Calculated properties

At the r²SCAN level, orthorhombic Rh5PdIn6 [Cmmm, No. 65] shows a N(EF) of 0.54 per eV per atom.

According to r²SCAN with HSE06's shift, Si0.64Al0.31Ca0.05Ox glass (remark: a learned potential made the glass) has a calculated Tauc optical gap of 6.662 eV and an optical constant n at 633 nm of 1.500.